Formula  Space group  System  Functional  Remark  Result  measured
Pt3CrO8  P63mc  -  DFT (r2SCAN)  -  average Bader volume of Pt 12.7 Å3; average Bader volume of Cr 7.6 Å3; average Bader volume of O 11.6 Å3  -
WNi2Cu  P4/mmm  -  DFT (r2SCAN)  -  unscreened intraband plasma energy 5.57 eV; minimum unscreened plasma energy over polarizations 5.13 eV; position of the lowest plasmon resonance 13.32 eV; plasmonic FOM (−Re ε/Im ε) at 633 nm 0.44; αs (opaque sample) 34 %; luminous transmittance of a 10 nm thick film 22 %  -
Ba3Dy2P4S16  Pbcn  -  DFT (r2SCAN)  4f levels left out  calculated E_gap 2.75 eV  -
AcBiTiO6  P-31c  -  r²SCAN shifted to the HSE06 gap  -  optical absorption edge at 1 μm⁻¹ (direct transitions only) 3.43 eV; calculated onset energy in excess of the band gap Eg 0.11 eV; optical absorption edge at 10 μm⁻¹ (direct transitions only) 3.93 eV; direct absorption coefficient at 589 nm 0.00 per μm; maximum theoretical PV efficiency for a 0.5-micrometer-thick absorber (direct absorption only) 1.6 %  -
MgInF5  C2/c  -  r²SCAN+rVV10  -  theoretical density 4.04 g/cc; signed distance to the hull of all other phases (positive above) 146 meV atom⁻¹; atomization energy per atom 4.41 eV per atom  -
ordered AgGaTe0.5S1.5  C2  vacant silver site (Va_Ag), growth conditions most conducive to defect formation  r²SCAN with HSE06 band edges  further charges may be stable  defect formation enthalpy with the Fermi energy at midgap 0.20 eV  -
Ba2Cu3VS6  C2/c  -  r²SCAN+rVV10  -  formation energy -1.27 eV per atom  -
Pt3Ge0.25Al0.75  I4/mcm  statistically disordered mixed crystal  DFT (r2SCAN)  -  average first-neighbour Pt–Ge interatomic distance 2.78 Å; average first-neighbour Pt–Al interatomic distance 2.76 Å  -
M-type GdTaO4  C2/c  selenium-for-tantalum substitution (Se_Ta), substituted fraction x = 1/4  DSH  -  calculated occupied-unoccupied gap 3.137 eV; net spin magnetisation per cell 29 μ_B; maximum local spin moment 6.990 μ_B  -
Ge22S48Si24Te6 glass  -  -  r²SCAN with HSE06's shift  a learned potential made the glass  n at 1550 nm 2.507  -
Ga4B3N6As  R3m  -  PET-OMat-S (machine-learned potential)  -  formation energy -0.32 eV per atom  -
BaAu6Sn2  P4/mmm  -  DFT (r2SCAN)  -  dip position in the reflection spectrum 690 nm; reflectance at the dip 55 %  -
Ba5Ru2O9Br2  P63/mmc  -  DFT (r2SCAN)  -  frequency of the highest phonon mode 762 cm-1; first moment of the normalized phonon density of states 253 cm-1; TD derived from the average phonon frequency 486 K; width of the largest phonon bandgap 28 cm-1; zero-point energy 47.1 meV atom⁻¹; constant-volume specific heat capacity at 298 K 0.320 J g⁻¹ K⁻¹  -
NaBeAs  P-6m2  -  PET-OMAD-S (machine-learned potential)  -  shear modulus (VRH average) 29.01 GPa; Hill-averaged Young's modulus 70.32 GPa; c11 144.2 GPa; c12 29.89 GPa; c13 3.41 GPa; c33 54.50 GPa  -
Cmcm BaPdS2(110) on F-43m ZnS(110)  -  -  r²SCAN+rVV10  -  work per unit area to separate the interface into two free surfaces 0.54 J/m2; shortest distance across the interface 2.36 Å; interfacial dipole -1.55 eV  -
In2O(PO4)  P-1  -  DFT (r2SCAN)  -  average In vibrational frequency ωav 152 cm-1; average P vibrational frequency ωav 639 cm-1; average O vibrational frequency ωav 492 cm-1  -
Sc4As2PS  P2/m  -  DFT (r2SCAN)  -  energy below which phonons contribute half of the electrical resistivity at 77 K 23 meV  -
SnSi7C8  R3m  +1% biaxial strain in the (0001) plane  DFT (r2SCAN)  -  harmonic mean of the directional hole effective masses 0.610 m0; E_strain 3.664 meV atom⁻¹; avg. in-plane stress (+ = tension) 5.350 GPa  -
K2ClF6  C2/m  -  hybrid DFT (HSE06)  -  calculated E_gap 1.92 eV  -
Zr6PtGa  Pm-3  -  DFT (r2SCAN)  -  Im ε_inter at ħω = 0.5 eV 76; Im ε_inter at ħω = 0.75 eV 59; Im ε_inter at ħω = 1 eV 48; Im ε_inter at ħω = 1.25 eV 42; Im ε_inter at ħω = 1.5 eV 41; Im ε_inter at ħω = 2 eV 31  -
BaAuZn2Ga  I4mm  -  DFT (r2SCAN)  -  B0 60 GPa  -
wurtz-stannite Cu2HgSiS4  -  lithium-for-mercury substitution (Li_Hg)  hybrid DFT (HSE06)  -  (0/−) CTL above the VBM 0.07 eV; (0/−) CTL below the CBM 1.57 eV  -
ceria (CeO2)  Fm-3m  -  revPBE  -  formation energy -3.27 eV per atom  formation enthalpy -1089 kJ/mol (298 K)
Rb3TlTe4  Immm  -  r²SCAN shifted to the HSE06 gap + spin-orbit coupling  -  calculated onset energy in excess of the band gap Eg 0.24 eV; optical absorption edge at 10 μm⁻¹ (direct transitions only) 1.84 eV; maximum theoretical PV efficiency for a 0.5-micrometer-thick absorber (direct absorption only) 10.0 %  -
MgAs2  I4122  Mg vacancy, in the growth that favours it most  r²SCAN with HSE06 band edges  further charges may be stable  defect formation enthalpy with the Fermi energy at midgap 2.02 eV  -
B16SbAs8P7  I-4  -  r²SCANh  -  net magnetization 0.00 μ_B/atom  -
Ca2MgRh2Sn3  Cm  -  DFT (r2SCAN)  -  Im ε_inter at ħω = 0.5 eV 71; Im ε_inter at ħω = 0.75 eV 44; Im ε_inter at ħω = 1 eV 26; Im ε_inter at ħω = 1.25 eV 18; Im ε_inter at ħω = 1.5 eV 13; Im ε_inter at ħω = 2 eV 13  -
MnP2O8  C2/c  T/K = 300  r²SCAN+U  -  median phonon group velocity (heat-carrying modes, κ_max direction) 3.1 km s⁻¹; median τ of heat-carrying phonons along the κ_max direction 8.9 ps  -
C16H16N6O12  P-1  -  r²SCAN+rVV10 shifted to the HSE06 gap  -  refractive index in the long-wavelength limit 1.75; electronic dielectric constant 3.06; n(589 nm) 1.80; long-wavelength birefringence 0.377; 589 nm birefringence 0.423; reciprocal dispersive power 20  -
Zn(0001) on top of Si-terminated La2SiO5(010) (X1 oxyorthosilicate type)  -  -  r²SCAN+rVV10 with HSE06 band edges  -  n-type barrier height 2.07 eV  -
(N2H5)(N5)  P21/c  -  r²SCAN+rVV10 shifted to the HSE06 gap  -  refractive index in the long-wavelength limit 1.66; electronic dielectric constant 2.75; n(589 nm) 1.68; long-wavelength birefringence 0.145; 589 nm birefringence 0.152; reciprocal dispersive power 56  -
CaLaNi10  Pmmm  -  DFT (r2SCAN)  -  net magnetization 0.35 μ_B/atom  -